Calculated properties

| Crystal | Space group | Method | Result |
|---|---|---|---|
| orthorhombic Ag6Be2GaSn2MoTe12 | #42 | r2SCAN+rVV10 | volume of the conventional unit cell 2888 Å³; number of atoms in the cell 96 |
| trigonal Mg2Pd3Sb | #164 | PBEsol | volume of the conventional unit cell (6 atoms) 98.04 Å³ |
| tetragonal GeS2 (germanium disulfide) | #137 | r2SCAN+D4 | volume of the conventional unit cell 134.1 Å³; number of atoms in the cell 6 |
| trigonal SrRu2O6 | #162 | HISS | volume of the conventional unit cell (Z = 1) 119.8 Å³; volume per atom 13.31 Å³ |
| A15 Zr3Au | - | PBEsol | volume of the conventional unit cell 161.8 Å³; number of atoms in the cell 8 |
| orthorhombic NbRe | #65 | BLYP | volume of the conventional unit cell (4 atoms) 67.83 Å³ |
| cubic CaPdSi | #198 | r2SCAN | volume of the conventional unit cell 256.1 Å³; number of formula units Z 4 |
| tetragonal ZrAuZn2 | #123 | LAK | volume of the conventional unit cell (4 atoms) 72.81 Å³ |